Simulation summary

RbMgPO4 in #62
functional: HSE06
calculated band gap: 6.00 eV

Sr2InOsO6 in P21/c
functional: HSE06
calculated band gap: 2.51 eV

Rb5AgO2Te in #123
functional: HSE06
calculated band gap: 2.39 eV

Na3VO4·3H2O in #146
functional: HSE06
calculated band gap: 5.71 eV

CdAlGaSe3Te in P1, +3% biaxial strain in the (100) plane
functional: SOGGA11-X
calculated band gap: 3.99 eV

V2Co3Ni3 in #47
functional: r2SCAN
calculated band gap: 0.00 eV

YAgF4 in #123, lattice parameters set to LaAgF4 values
functional: WC
calculated band gap: 2.62 eV

K2Co(CO3)2·4H2O in P21/c
functional: HSE06
calculated band gap: 5.00 eV

cubic Y2O3 in Ia-3
functional: HSE06
calculated band gap: 5.69 eV
experiment: band gap 5.8 eV

AmOF in #166
functional: HSE06
calculated band gap: 3.52 eV

SrGa2B2O7 in #63
functional: HSE06
calculated band gap: 6.02 eV

Cs3RbTe4 in #6
functional: DD-r2SCANH
calculated band gap: 2.36 eV

CsRbCuBr4 in #4
functional: r2SCAN+U+rVV10
calculated band gap: 0.59 eV

K2AgSbO4 in #82, -2% equibiaxial strain in (001)
functional: HSE06
calculated band gap: 2.54 eV

Na2Hf(BO3)2 in #148
functional: r2SCAN
calculated band gap: 5.49 eV

Te2SbAsCl2 in Cm, on the lattice of Te2BiAsCl2
functional: HSE06+D3(BJ)
calculated band gap: 1.23 eV